Simulation summary

SrAgInF6 (P42nm); r²SCAN; powder d 0.64 pm/V; largest d with pump and harmonic polarised alike 0.75 pm/V; Miller ratio 0.327 pm/V
MgZn7O8 (P3m1); r²SCAN; powder d 7.39 pm/V; largest d with pump and harmonic polarised alike 15.7 pm/V; Miller ratio 0.259 pm/V
Sr2ScGaO5 (Ima2); r²SCAN; powder d 0.94 pm/V; largest d with pump and harmonic polarised alike 1.32 pm/V; Miller ratio 0.051 pm/V
BiNbO4 (Cmc21); r²SCAN; powder d 10.3 pm/V; largest d with pump and harmonic polarised alike 18.0 pm/V; Miller ratio 0.087 pm/V
SrAg2SiS4 (I222); r²SCAN; powder d 2.38 pm/V; largest d with pump and harmonic polarised alike 3.25 pm/V; Miller ratio 0.022 pm/V
In7AlP8 (F-43m); r²SCAN; powder d 46.4 pm/V; largest d with pump and harmonic polarised alike 63.3 pm/V; refractive index 3.034; Miller ratio 0.084 pm/V
SrMg2BiSb (P3m1); r²SCAN; powder d 9.26 pm/V; largest d with pump and harmonic polarised alike 17.6 pm/V; Miller ratio 0.016 pm/V
Hf3TiO8 (I-42m); r²SCAN; powder d 1.21 pm/V; largest d with pump and harmonic polarised alike 1.66 pm/V; Miller ratio 0.019 pm/V
BaGa2O(BO3)2 (R32); r²SCAN; powder d 1.38 pm/V; largest d with pump and harmonic polarised alike 2.00 pm/V; Miller ratio 0.362 pm/V
CaZr(AsO4)2 (I-4m2); r²SCAN; powder d 2.44 pm/V; largest d with pump and harmonic polarised alike 3.33 pm/V; Miller ratio 0.133 pm/V
monoclinic Ga2S3 (Cc); r²SCAN; powder d 18.3 pm/V; largest d with pump and harmonic polarised alike 27.4 pm/V; Miller ratio 0.192 pm/V